Within HSE06, ScH2Cl3 (P63/mmc) is found to have a calculated Eg of 3.94 eV.
Li2TeO4 (P4122) was studied in r2SCANh, of the electrons alone, at long wavelengths, where its refractive index anisotropy (Δn) equals 0.028 and its refractive index n equals 1.745.
Cu2ZnInSe4 (I-42m) was studied in r2SCAN, where its number of electrons in occupied 5p states per In atom equals 1.6, its number of electrons in occupied 4p states per Se atom equals 4.8 and its normalized first moment of the occupied Se 4p projected density of states about EF equals -3.07 eV.
Within r2SCAN, SrSb2O6 (P63/mcm) (temp. 600 K) is found to have a κ-weighted median phonon group velocity for transport along the least conductive direction of 1.8 km/s and a median lifetime of the phonons responsible for heat conduction along the hardest heat-flow direction of 8.0 ps.
Within HSE06, pyrochlore Sm2Ti2O7 (remark: 4f levels left out) is found to have a calculated Eg of 4.53 eV. When it is measured, the band gap is 3.5 eV.
TiFe2Pd8 (C2/m) was studied in r2SCAN, where its worst-axis ρ0λ equals 24.0 ×10⁻¹⁶ Ω m² and its degree of transport spin polarisation equals 26 %.
Within MS0, the (100) surface of AuAg2 (Immm) (10.0 Å slab) (remark: doubtful) is found to have a DOS near EF (about ±0.2 eV) of 0.249 states/eV per atom.
Y2NiIrZn (Imm2) was studied in r2SCAN, where its calculated Eg equals 0.00 eV.